Computed values

CaPbLa2I4 in Imm2
functional: DFT (r2SCAN)
cell volume V (16 atoms): 674.1 Å³
volume per atom: 42.13 Å³

Ruddlesden-Popper SnBa2O4
functional: DFT (r2SCAN)
conventional cell volume (14 atoms): 230.3 Å³
volume per atom: 16.45 Å³

MoMnCo6 in P-6m2
functional: DFT (r2SCAN)
remark: doubtful
unit-cell volume: 91.09 Å³
number of formula units Z: 1
volume per atom: 11.39 Å³

triclinic MnZnSbF7 in P1
functional: r²SCAN+rVV10
conventional cell volume (20 atoms): 259.4 Å³

AuHg2GaS4 in I-42m
functional: BLYP
volume of the unit cell (Z = 2): 418.8 Å³
volume per atom: 26.18 Å³

hexagonal LiI in P63mc
functional: CHGNet 0.3.0 (machine-learned potential)
cell volume V (4 atoms): 135.3 Å³
volume per atom: 33.81 Å³

trigonal Pt2TaS2Se4 in P3m1
functional: vdW-DF3-opt1
unit cell volume (Z = 1): 187.0 Å³

orthorhombic GaAlP2 in Pmm2
functional: GFN1-xTB (tight binding)
conventional cell volume: 263.3 Å³
number of formula units Z: 3

MgCd3In2Bi2 in Fmmm
functional: DFT-PBEsol
cell volume V (32 atoms): 801.4 Å³

hexagonal Zr2Hf in P-6m2
functional: rev-vdW-DF2
unit cell volume (Z = 1): 67.89 Å³

Hf3NbC4 in Pm-3m
functional: DFT-PBEsol
volume of the conventional unit cell (Z = 1): 94.92 Å³
volume per atom: 11.86 Å³

tetragonal Sr2LaIr8Ge6Si2Bi in P4/mmm
functional: DFT (r2SCAN)
unit cell volume: 368.6 Å³
number of atoms in the cell: 20

ScC3O6H3 in R3m
functional: vdW-DF-cx
cell volume (hexagonal axes): 331.9 Å³
number of formula units Z: 3
volume per atom: 8.511 Å³

rhombohedral Al2ScLaO6 in R32
functional: MACE-MPA-0+D3(BJ) (machine-learned potential)
volume of the conventional unit cell (hexagonal axes, Z = 3): 309.0 Å³

rhombohedral Mo4V in R-3m
functional: DFT (r2SCAN)
unit cell volume (hexagonal axes, 15 atoms): 226.9 Å³

orthorhombic SnSiO4 in Cmmm
functional: DFT-PBEsol
volume of the unit cell: 119.5 Å³
number of formula units Z: 2

A15 GaMo3
functional: DFT-PBE
unit cell volume (Z = 2): 122.5 Å³

cubic Laves phase Zn2Mg
functional: MS0
volume of the conventional unit cell: 384.9 Å³
number of formula units Z: 8
volume per atom: 16.04 Å³

CaAg2AlF8 in P2/m
functional: DFT (r2SCAN)
volume of the conventional unit cell (Z = 1): 168.4 Å³
volume per atom: 14.03 Å³

cubic Ir24Ho8B5 in Pm-3m
functional: DFT (r2SCAN)
volume of the conventional unit cell (Z = 1): 556.5 Å³
volume per atom: 15.04 Å³

monoclinic MgOCl in C2/m
functional: rVV10
unit cell volume (Z = 4): 190.1 Å³

rhombohedral HgCd3S2Se2 in R3m
functional: DFT-PBEsol
volume of the unit cell (hexagonal axes): 636.9 Å³
number of formula units Z: 3
volume per atom: 26.54 Å³

monoclinic Sn2Pb2Se3Te in Cm
functional: HISS
volume of the conventional unit cell: 478.4 Å³
number of atoms in the cell: 16
volume per atom: 29.90 Å³

tetragonal ZnBeGe2As4 in I-4
functional: WC
conventional cell volume: 336.8 Å³
number of atoms in the cell: 16

TaVNb2O10 in Cm
functional: DFT (r2SCAN)
cell volume: 371.4 Å³
number of formula units Z: 2

cubic Al2RhNi in Fm-3m
functional: DFT-PBEsol
volume of the unit cell (16 atoms): 201.1 Å³
volume per atom: 12.57 Å³

orthorhombic NiCo2Si6 in Fmmm
functional: MACE-MPA-0 (machine-learned potential)
unit-cell volume: 471.0 Å³
number of formula units Z: 4
volume per atom: 13.08 Å³

AgGaSe2O8 in C2/m
functional: SevenNet-l3i5 (machine-learned potential)
unit cell volume: 354.0 Å³
number of formula units Z: 2

tetragonal ZnCdSiS4 in I-4
functional: DFT-PBEsol
unit cell volume: 293.4 Å³
number of atoms in the cell: 14

trigonal InAl2As2Bi in P3m1
functional: DFT (r2SCAN)
unit cell volume: 164.9 Å³
number of atoms in the cell: 6

hexagonal NiB in P63/mmc
functional: DFT (r2SCAN)
conventional cell volume (Z = 2): 33.58 Å³

trigonal Bi2YLi3 in P-3m1
functional: PET-OMAD-S (machine-learned potential)
unit-cell volume: 131.8 Å³
number of formula units Z: 1